{"compound": "rhombohedral Zn3Sr", "space_group": "R-3m, rhombohedral", "method": "r²SCAN", "unit cell volume (hexagonal axes, 12 atoms) [Å³]": 270.5}
{"compound": "orthorhombic CuRuMoW", "space_group": "Pmm2, orthorhombic", "method": "PET-MAD-S 1.6 (machine-learned potential)", "unit cell volume [Å³]": 56.65, "number of atoms in the cell": 4}
{"compound": "orthorhombic SnRb2As2", "space_group": "Ibam, orthorhombic", "method": "r²SCAN", "volume of the conventional unit cell [Å³]": 737.2, "number of formula units Z": 4, "volume per atom [Å³]": 36.86}
{"compound": "K2CdGeO4", "space_group": "I-4", "method": "BLYP+U", "remark": "doubtful: it relaxed to a cell whose proportions differ from the given one's by over 8%", "volume of the conventional unit cell (Z = 2) [Å³]": 295.3}
{"compound": "BaAu2SnS4", "space_group": "I222", "method": "HSEsol", "unit cell volume (Z = 2) [Å³]": 412.0, "volume per atom [Å³]": 25.75}
{"compound": "half-Heusler SnInLi", "method": "GGA-PBE", "volume of the conventional unit cell (Z = 4) [Å³]": 321.7, "volume per atom [Å³]": 26.81}
{"compound": "Y2PaC2", "space_group": "P-3m1", "method": "r²SCAN", "conventional cell volume [Å³]": 102.5, "number of formula units Z": 1, "volume per atom [Å³]": 20.50}
{"compound": "cubic antiperovskite Sr3GeO", "method": "r²SCAN", "unit cell volume (5 atoms) [Å³]": 128.4}